Calculated properties

[r2SCAN+rVV10 shifted to the HSE06 gap] Zn3MnTe4 (P-43m, no. 215): direct absorption at 589 nm = 0.00 per μm, efficiency of an ideal solar cell 0.5 μm thick by direct absorption = 13.2 %
[r2SCAN+rVV10 shifted to the HSE06 gap] (C4N4S4Cl2)(PF6) (C2/c, no. 15): direct absorption at 589 nm = 44 per μm
[r2SCAN shifted to the HSE06 gap] P3Te2O12 (R-3): direct absorption at 589 nm = 12 per μm
[r2SCAN shifted to the HSE06 gap] Rb7NaSi8 (Pa-3, no. 205): direct absorption at 589 nm = 0.00 per μm, efficiency of an ideal solar cell 0.5 μm thick by direct absorption = 15.3 %